DFT results

| crystal | symmetry | theory | absorption cross section per unit volume of a small sphere in water from 400 to 700 nm [μm²/μm³] | absorption cross section per unit volume of a small sphere in water from 700 to 1350 nm [μm²/μm³] |
|---|---|---|---|---|
| NbTeSe2 | P2/m | r2SCAN+rVV10 | 26 | 6.1 |
| Zn6LaCa5 | Cmmm | r²SCAN | 31 | 7.0 |
| Ag2PdSc3 | P4/mmm | r²SCAN | 29 | 9.3 |
| Hf2N | R-3m | r²SCAN | 18 | 6.5 |
| AlPdBaSi2 | I-4m2 | r²SCAN | 14 | 6.7 |
| Sn4Rh4La3 | I-43m | r²SCAN | 15 | 4.5 |
| Sr3Pt8Ge | R3m | r²SCAN | 16 | 6.1 |
| Sr2AgZn6Al | C2/m | r²SCAN | 18 | 4.2 |